{"compound": "hafnium niobium vanadium nitride (HfNbVN3)", "space_group": "Cm", "method": "PBEsol+DMFT", "largest lasting moment of a d shell in the paramagnet [μB]": 0.347, "largest instantaneous moment of a d shell [μB]": 1.712, "mass enhancement of the quasiparticles": 1.281}